DFT results

| Crystal | Symmetry | Functional | ε$_1$ at 633 nm | Imaginary part of the dielectric function at 633 nm |
|---|---|---|---|---|
| YRhBN | P4/nmm, tetragonal | r2SCAN meta-GGA | 4.9 | 11 |
| Y$_6$Ag$_2$Zn | Immm, orthorhombic | r2SCAN meta-GGA | -4.3 | 16 |
| TiZn$_2$In | P4/mmm, tetragonal | r2SCAN meta-GGA | 4.3 | 21 |
| ScTi$_5$Ru$_6$ | Immm, orthorhombic | r2SCAN meta-GGA | 19 | 38 |